First-principles data

formula & space group & theory & remark & result \\
\hline
Ba3PH3 & Pm-3m & r2SCAN+rVV10 & - & volume of the unit cell 232.3 Å³; number of formula units Z 1 \\
silicon dioxide & No. 33 & SevenNet-0 (machine-learned potential) & - & volume of the unit cell (12 atoms) 187.1 Å³ \\
Ag$_2$BaSn$_2$ & No. 69 & PET-MAD-S 1.6 (machine-learned potential) & - & volume of the unit cell (20 atoms) 543.4 Å³; volume per atom 27.17 Å³ \\
Co$_3$Fe$_2$Ga$_6$Ru & No. 12 & r²SCAN & doubtful & volume of the unit cell (Z = 2) 297.0 Å³ \\
As$_4$In$_6$PSb & No. 146 & PBE & - & volume of the unit cell (hexagonal axes, 36 atoms) 1084 Å³ \\
MnO$_5$RhSe & No. 14 & r2SCAN+U+rVV10 & - & volume of the unit cell (Z = 4) 366.4 Å³; volume per atom 11.45 Å³ \\
Sn2GeCSi8 & Cm & GFN1-xTB (tight binding) & - & volume of the unit cell (24 atoms) 529.5 Å³ \\
Zr6AlSn & P-6m2 & r²SCAN & - & volume of the unit cell (8 atoms) 173.8 Å³ \\